1. Ca2SiS4 [Fddd, No. 70]: r²SCAN+D3(BJ)-ATM unit cell volume (56 atoms) 1336 Å³, volume per atom 23.85 Å³
2. Pd2Si [P-62m, No. 189]: r²SCAN0 unit-cell volume 124.3 Å³, number of atoms in the cell 9
3. Co6Si2B [P-62m, No. 189]: DFT (r2SCAN) unit-cell volume (9 atoms) 90.36 Å³
4. CaTa2O6 [P-31m, No. 162]: DFT (r2SCAN) unit cell volume (9 atoms) 119.5 Å³, volume per atom 13.28 Å³
5. Y3VO6 [R3]: r²SCAN+D3(BJ)-ATM unit-cell volume (hexagonal axes) 393.3 Å³, number of formula units Z 3
6. Ir2Si [Pnma]: DFT (r2SCAN) unit cell volume (12 atoms) 161.4 Å³
7. ZrPtPb [F-43m]: DFT (r2SCAN) conventional cell volume 270.6 Å³, number of atoms in the cell 12, volume per atom 22.55 Å³
8. scheelite-type NaGdW2O8 [I-4, No. 82]: r²SCAN+U volume of the unit cell (Z = 2) 309.6 Å³, volume per atom 12.90 Å³
9. LiCaHgAl [F-43m, No. 216]: DFT (PBE) conventional cell volume (16 atoms) 329.4 Å³
10. CoPt2Ni [R3m]: EAM (force field) cell volume V (hexagonal axes, 12 atoms) 156.7 Å³
11. ZrFe2Ga [Fm-3m, No. 225]: MS2 unit-cell volume (16 atoms) 214.3 Å³, volume per atom 13.39 Å³
12. MoCo3Si4 [R3, No. 146]: PET-OMat-S (machine-learned potential) unit cell volume (hexagonal axes, 24 atoms) 290.1 Å³
13. AgVO4 [C2/c]: r²SCAN+U unit cell volume (Z = 4) 342.7 Å³
14. CdMg3Te4 [Pmm2, No. 25]: DFT (r2SCAN) conventional cell volume 272.8 Å³, number of formula units Z 1
15. In2Al5P7 [R3m, No. 160]: GFN1-xTB (tight binding) cell volume V (hexagonal axes) 961.0 Å³, number of atoms in the cell 42
16. Sc3HfAg4 [P4/mmm, No. 123]: DFT (r2SCAN) cell volume V 158.5 Å³, number of formula units Z 1
17. Cu2HgGeS2Te2 [C2]: DFT (PBEsol) unit-cell volume (Z = 2) 374.4 Å³
18. TlHfF5 [P21/c]: DFT (r2SCAN) unit cell volume (Z = 4) 413.3 Å³
19. KPd3In2 [P6/mmm, No. 191]: DFT (PBEsol) unit cell volume (6 atoms) 124.7 Å³, volume per atom 20.78 Å³
20. chalcopyrite CuAlSe2 [I-42d, No. 122]: PET-OMAD-S (machine-learned potential) conventional cell volume 340.6 Å³, number of atoms in the cell 16
21. NbVN2 [P-6m2, No. 187]: DFT (PBE) conventional cell volume (Z = 1) 39.56 Å³
22. Ag2In3Sn [C2/m]: optB88-vdW unit cell volume 288.0 Å³, number of atoms in the cell 12
23. 2H-VSe2 [P6_3/mmc, No. 194]: BEEF-vdW volume of the unit cell (Z = 2) 134.5 Å³
24. Nb2TiSe6 [C2/m, No. 12]: r²SCAN+D3(BJ) unit cell volume (18 atoms) 392.7 Å³